Simulation summary

VMg3O4 (space group R-3m, #166) by r2SCAN -> cell volume V (hexagonal axes, Z = 3) 225.8 Å³, volume per atom 9.410 Å³
Be2SrP2 (space group P-3m1, #164) by r2SCAN -> cell volume V 87.13 Å³, number of formula units Z 1